Calculated properties

Compound; Symmetry; Functional; Result
MgNb2W2O12; R3; r2SCAN meta-GGA; "conventional cell volume (hexagonal axes) 638.0 Å³; number of atoms in the cell 51"
Ti4BiSb3; R3; DFT (PBEsol); "conventional cell volume (hexagonal axes) 468.6 Å³; number of atoms in the cell 24; volume per atom 19.52 Å³"
CuZnO2; P3m1; DFT (PBEsol); "conventional cell volume 137.3 Å³; number of atoms in the cell 12; volume per atom 11.44 Å³"
Sc2ZrTaN5; Cm; r2SCAN meta-GGA; conventional cell volume (18 atoms) 228.1 Å³
ZrGe4SiN8; R3m; PET-OMAD-S (machine-learned potential); conventional cell volume (hexagonal axes, 42 atoms) 434.6 Å³
Ge3MoN4; Pmc21; r2SCAN meta-GGA; conventional cell volume (Z = 10) 1014 Å³
Cu2SnTe3; Imm2; optB88-vdW; "conventional cell volume 366.3 Å³; number of formula units Z 2; volume per atom 30.53 Å³"
Hg2ZnS3; Imm2; r2SCAN meta-GGA; conventional cell volume (12 atoms) 283.3 Å³
BAl5As6; Pmm2; GFN1-xTB (tight binding); conventional cell volume (Z = 1) 240.7 Å³
ordered Si0.5Ge0.5; Cm; DFT (PBEsol); conventional cell volume (16 atoms) 343.2 Å³
Hg4Te3Se; Pm; HSE06+D3(BJ); "conventional cell volume 239.0 Å³; number of atoms in the cell 8"
Cu2CdSiSe4; I-42m; r2SCAN meta-GGA; "conventional cell volume 358.1 Å³; number of atoms in the cell 16; volume per atom 22.38 Å³"
NiMn2F6; P-1; r2SCAN+U; conventional cell volume (18 atoms) 222.8 Å³
Sc2AsO2; I4/mmm; DFT (PBEsol); conventional cell volume (Z = 2) 148.3 Å³
hcp Cu; -; RPBE; "conventional cell volume 24.95 Å³; number of atoms in the cell 2; volume per atom 12.47 Å³"
A15 Mo3Pt; Pm-3n; PET-OMat-S (machine-learned potential); conventional cell volume (8 atoms) 125.3 Å³